Crystal  Symmetry  Method  Result
V6CoPt  Pm-3  r²SCAN  energy above the convex hull 20 meV/atom; cohesive energy (E_coh) 5.12 eV/atom; electronic DOS g(EF) 0.87 per eV per atom; band-structure Sommerfeld coefficient γ_band 16.48 mJ/(mol K²); ρ 8.89 g/cc; SOC-corrected formation energy -0.319 eV/atom
Ca2La2PdPt2  C2/m  r²SCAN  energy above the convex hull 82 meV/atom; cohesive energy (E_coh) 4.81 eV/atom; electronic DOS g(EF) 0.50 per eV per atom; band-structure Sommerfeld coefficient γ_band 8.33 mJ/(mol K²); ρ 7.09 g/cc; SOC-corrected formation energy -0.856 eV/atom
HfMoCo4  F-43m  r²SCAN  energy above the convex hull 93 meV/atom; cohesive energy (E_coh) 5.23 eV/atom; electronic DOS g(EF) 0.91 per eV per atom; band-structure Sommerfeld coefficient γ_band 12.84 mJ/(mol K²); ρ 10.78 g/cc; SOC-corrected formation energy -0.080 eV/atom
W4Mn3  P6/mmm  r²SCAN  energy above the convex hull 141 meV/atom; cohesive energy (E_coh) 5.80 eV/atom; electronic DOS g(EF) 0.59 per eV per atom; band-structure Sommerfeld coefficient γ_band 9.66 mJ/(mol K²); ρ 14.99 g/cc; SOC-corrected formation energy 0.148 eV/atom
Mg4In3  P63/m  r²SCAN  energy above the convex hull 44 meV/atom; cohesive energy (E_coh) 2.09 eV/atom; electronic DOS g(EF) 0.42 per eV per atom; band-structure Sommerfeld coefficient γ_band 7.00 mJ/(mol K²); ρ 4.56 g/cc
TaNi6Zn  P-6m2  r²SCAN  energy above the convex hull 73 meV/atom; cohesive energy (E_coh) 4.86 eV/atom; electronic DOS g(EF) 0.41 per eV per atom; band-structure Sommerfeld coefficient γ_band 7.84 mJ/(mol K²); ρ 10.79 g/cc; SOC-corrected formation energy -0.199 eV/atom
La2NpZrN4  P2/m  r²SCAN  energy above the convex hull 4 meV/atom; cohesive energy (E_coh) 6.30 eV/atom; electronic DOS g(EF) 0.40 per eV per atom; band-structure Sommerfeld coefficient γ_band 7.52 mJ/(mol K²); ρ 8.85 g/cc; SOC-corrected formation energy -1.669 eV/atom
Y3Pt4Ge6  P21/m  r²SCAN  energy above the convex hull 0.0 meV/atom; cohesive energy (E_coh) 5.43 eV/atom; electronic DOS g(EF) 0.34 per eV per atom; band-structure Sommerfeld coefficient γ_band 10.4 mJ/(mol K²); ρ 9.96 g/cc; SOC-corrected formation energy -0.934 eV/atom
Ti3Ga5  Cmcm  r²SCAN  energy above the convex hull 44 meV/atom; cohesive energy (E_coh) 3.99 eV/atom; electronic DOS g(EF) 0.45 per eV per atom; band-structure Sommerfeld coefficient γ_band 8.56 mJ/(mol K²); ρ 6.59 g/cc
Na2MnVSe4  P2/m  r²SCAN  energy above the convex hull 0.0 meV/atom; cohesive energy (E_coh) 3.61 eV/atom; electronic DOS g(EF) 0.34 per eV per atom; band-structure Sommerfeld coefficient γ_band 6.48 mJ/(mol K²); ρ 4.59 g/cc
Ba2AlS4  P21/m  r2SCAN+rVV10  energy above the convex hull 90 meV/atom; cohesive energy (E_coh) 4.81 eV/atom; electronic DOS g(EF) 0.08 per eV per atom; band-structure Sommerfeld coefficient γ_band 1.26 mJ/(mol K²); ρ 3.86 g/cc
Ba2Sr6Ni  Fm-3m  r²SCAN  energy above the convex hull 24 meV/atom; cohesive energy (E_coh) 2.16 eV/atom; electronic DOS g(EF) 0.69 per eV per atom; band-structure Sommerfeld coefficient γ_band 14.67 mJ/(mol K²); ρ 3.05 g/cc
MnRh8Pt2  C2/m  r²SCAN  energy above the convex hull 65 meV/atom; cohesive energy (E_coh) 5.38 eV/atom; electronic DOS g(EF) 1.26 per eV per atom; band-structure Sommerfeld coefficient γ_band 32.8 mJ/(mol K²); ρ 13.68 g/cc; SOC-corrected formation energy -0.101 eV/atom
Fe6AlSi  P4/mmm  r²SCAN  energy above the convex hull 22 meV/atom; cohesive energy (E_coh) 4.71 eV/atom; electronic DOS g(EF) 0.62 per eV per atom; band-structure Sommerfeld coefficient γ_band 11.68 mJ/(mol K²); ρ 6.90 g/cc
Sr4FePtO8  Cmmm  r2SCAN+U  energy above the convex hull 6 meV/atom; electronic DOS g(EF) 0.40 per eV per atom; band-structure Sommerfeld coefficient γ_band 13.2 mJ/(mol K²); ρ 6.31 g/cc; SOC-corrected formation energy -2.368 eV/atom
Y8Ge3PSe4  R-3m  r²SCAN  energy above the convex hull 2 meV/atom; cohesive energy (E_coh) 5.38 eV/atom; electronic DOS g(EF) 0.16 per eV per atom; band-structure Sommerfeld coefficient γ_band 5.9 mJ/(mol K²); ρ 5.36 g/cc
Sc8MnGa2  Immm  r²SCAN  energy above the convex hull 62 meV/atom; cohesive energy (E_coh) 3.99 eV/atom; electronic DOS g(EF) 0.56 per eV per atom; band-structure Sommerfeld coefficient γ_band 14.5 mJ/(mol K²); ρ 3.87 g/cc
Sc5SiTe4  I4/m  r²SCAN  energy above the convex hull 23 meV/atom; cohesive energy (E_coh) 4.63 eV/atom; electronic DOS g(EF) 0.43 per eV per atom; band-structure Sommerfeld coefficient γ_band 10.2 mJ/(mol K²); ρ 5.14 g/cc; SOC-corrected formation energy -1.236 eV/atom
Sc4MgCu2Au  R-3m  r²SCAN  energy above the convex hull 74 meV/atom; cohesive energy (E_coh) 3.96 eV/atom; electronic DOS g(EF) 0.82 per eV per atom; band-structure Sommerfeld coefficient γ_band 15.36 mJ/(mol K²); ρ 5.76 g/cc; SOC-corrected formation energy -0.348 eV/atom
Fe5IrAl6  Cmmm  r²SCAN  energy above the convex hull 48 meV/atom; cohesive energy (E_coh) 4.69 eV/atom; electronic DOS g(EF) 0.28 per eV per atom; band-structure Sommerfeld coefficient γ_band 7.8 mJ/(mol K²); ρ 6.88 g/cc; SOC-corrected formation energy -0.353 eV/atom
SrAuGe3  I4mm  r²SCAN  energy above the convex hull 47 meV/atom; cohesive energy (E_coh) 3.78 eV/atom; electronic DOS g(EF) 0.25 per eV per atom; band-structure Sommerfeld coefficient γ_band 2.95 mJ/(mol K²); ρ 7.69 g/cc; SOC-corrected formation energy -0.428 eV/atom
Ag5SF5  C2/m  r²SCAN  energy above the convex hull 57 meV/atom; cohesive energy (E_coh) 3.01 eV/atom; electronic DOS g(EF) 0.43 per eV per atom; band-structure Sommerfeld coefficient γ_band 11.3 mJ/(mol K²); ρ 6.26 g/cc
TaNiIrZn  I-4m2  r²SCAN  energy above the convex hull 14 meV/atom; cohesive energy (E_coh) 5.76 eV/atom; electronic DOS g(EF) 0.15 per eV per atom; band-structure Sommerfeld coefficient γ_band 1.44 mJ/(mol K²); ρ 14.89 g/cc; SOC-corrected formation energy -0.464 eV/atom
HfZr2Ni3PdAs4  Pm  r²SCAN  energy above the convex hull 50 meV/atom; cohesive energy (E_coh) 5.13 eV/atom; electronic DOS g(EF) 0.13 per eV per atom; band-structure Sommerfeld coefficient γ_band 3.4 mJ/(mol K²); ρ 8.57 g/cc; SOC-corrected formation energy -0.833 eV/atom
Pd5Pt6Cu  Immm  r²SCAN  energy above the convex hull 13 meV/atom; cohesive energy (E_coh) 4.93 eV/atom; electronic DOS g(EF) 1.61 per eV per atom; band-structure Sommerfeld coefficient γ_band 45.5 mJ/(mol K²); ρ 16.49 g/cc; SOC-corrected formation energy -0.063 eV/atom
Sr3Ga2Ge3  Cmcm  r²SCAN  energy above the convex hull 84 meV/atom; cohesive energy (E_coh) 3.41 eV/atom; electronic DOS g(EF) 0.20 per eV per atom; band-structure Sommerfeld coefficient γ_band 3.76 mJ/(mol K²); ρ 5.07 g/cc
Sr2MnRhO6  I4/m  r2SCAN+U  energy above the convex hull 48 meV/atom; electronic DOS g(EF) 0.38 per eV per atom; band-structure Sommerfeld coefficient γ_band 9.0 mJ/(mol K²); ρ 6.15 g/cc
ErMn2Ge2  I4/mmm  r²SCAN  energy above the convex hull 0.0 meV/atom; electronic DOS g(EF) 0.51 per eV per atom; band-structure Sommerfeld coefficient γ_band 6.00 mJ/(mol K²); ρ 7.91 g/cc; M_tot (excl. 4f) 0.00 μB per formula unit
Ba2AgAu3Bi4  P-4m2  r2SCAN+rVV10  energy above the convex hull 24 meV/atom; cohesive energy (E_coh) 3.47 eV/atom; electronic DOS g(EF) 0.36 per eV per atom; band-structure Sommerfeld coefficient γ_band 8.5 mJ/(mol K²); ρ 10.51 g/cc; SOC-corrected formation energy -0.519 eV/atom
DyNi4P2  P42/mnm  r²SCAN  energy above the convex hull 7 meV/atom; electronic DOS g(EF) 0.71 per eV per atom; band-structure Sommerfeld coefficient γ_band 11.76 mJ/(mol K²); ρ 8.59 g/cc
CaPt2As2  P4/nmm  r²SCAN  energy above the convex hull 129 meV/atom; cohesive energy (E_coh) 4.62 eV/atom; electronic DOS g(EF) 0.52 per eV per atom; band-structure Sommerfeld coefficient γ_band 6.15 mJ/(mol K²); ρ 10 g/cc; SOC-corrected formation energy -0.763 eV/atom
Mg2Au2Al3  C2/m  r²SCAN  energy above the convex hull 53 meV/atom; cohesive energy (E_coh) 3.40 eV/atom; electronic DOS g(EF) 0.29 per eV per atom; band-structure Sommerfeld coefficient γ_band 4.76 mJ/(mol K²); ρ 6.86 g/cc; SOC-corrected formation energy -0.424 eV/atom